| Crystal | Symmetry | Case | Method | Energy of cleavage [J/m²] |
|---|---|---|---|---|
| In2SSe | No. 156 | atomically thin sheet, 2-layer | PBE+D3(BJ) | 0.30 |